{"formula": "defect chalcopyrite CdAl2Te4", "sg": "I-4", "xc": "DFT-r2SCAN", "powder SHG coefficient [pm/V]": 35.7, "largest nonlinear optical coefficient d with fundamental and second harmonic polarised in the same direction [pm/V]": 48.8, "Miller's ratio [pm/V]": 0.152}